compound, symmetry, system, functional, result
FeVO3, R-3, "double counting: following, kelvin: 600", PBEsol+DMFT at 600 K, "smaller of the magnetic-ion shares of the valence and conduction band edge states in DMFT, taken as 0 when no gap exists or a wide band sets it 79 %"
InCr2O4, Fd-3m, "double counting: following, kelvin: 600", PBEsol+DMFT at 600 K, "smaller of the magnetic-ion shares of the valence and conduction band edge states in DMFT, taken as 0 when no gap exists or a wide band sets it 0.0 %; average long-lived magnetic moment of the Cr atoms from DMFT 3.0 Bohr magnetons"
Tl3VI6, R3, "u: 6.5, double counting: following, kelvin: 600", PBEsol+DMFT at 600 K with U = 6.5 eV, "smaller of the magnetic-ion shares of the valence and conduction band edge states in DMFT, taken as 0 when no gap exists or a wide band sets it 55 %"
ScNbMn2Si2, P-62m, "double counting: fixed, kelvin: 600", PBEsol+DMFT at 600 K with a fixed double counting, "smaller of the magnetic-ion shares of the valence and conduction band edge states in DMFT, taken as 0 when no gap exists or a wide band sets it 0.0 %"
MgCoNi, Imma, "double counting: fixed, kelvin: 600", PBEsol+DMFT at 600 K with a fixed double counting, "smaller of the magnetic-ion shares of the valence and conduction band edge states in DMFT, taken as 0 when no gap exists or a wide band sets it 0.0 %"
HfCoSi, Pnma, -, PBEsol+DMFT at 600 K with a fixed double counting, "smaller of the magnetic-ion shares of the valence and conduction band edge states in DMFT, taken as 0 when no gap exists or a wide band sets it 0.0 %; average long-lived magnetic moment of the Co atoms from DMFT 0.2 Bohr magnetons"
Co2ReO6, P42nm, "double counting: following, kelvin: 600", PBEsol+DMFT at 600 K, "smaller of the magnetic-ion shares of the valence and conduction band edge states in DMFT, taken as 0 when no gap exists or a wide band sets it 11 %"
LuNi4Au, F-43m, "double counting: fixed, kelvin: 600", PBEsol+DMFT at 600 K with a fixed double counting, "smaller of the magnetic-ion shares of the valence and conduction band edge states in DMFT, taken as 0 when no gap exists or a wide band sets it 0.0 %"
MnNb2S4, Pc, "double counting: following, kelvin: 600", PBEsol+DMFT at 600 K, "smaller of the magnetic-ion shares of the valence and conduction band edge states in DMFT, taken as 0 when no gap exists or a wide band sets it 4 %"
Sr4Fe2O7, C2/m, "double counting: following, kelvin: 600", PBEsol+DMFT at 600 K, "smaller of the magnetic-ion shares of the valence and conduction band edge states in DMFT, taken as 0 when no gap exists or a wide band sets it 44 %"
VTeS, C2/m, "double counting: fixed, kelvin: 600", PBEsol+DMFT at 600 K with a fixed double counting, "smaller of the magnetic-ion shares of the valence and conduction band edge states in DMFT, taken as 0 when no gap exists or a wide band sets it 0.0 %"
Mg4CoO5, I4/m, "double counting: following, kelvin: 600", PBEsol+DMFT at 600 K, "smaller of the magnetic-ion shares of the valence and conduction band edge states in DMFT, taken as 0 when no gap exists or a wide band sets it 58 %; average long-lived magnetic moment of the Co atoms from DMFT 2.9 Bohr magnetons"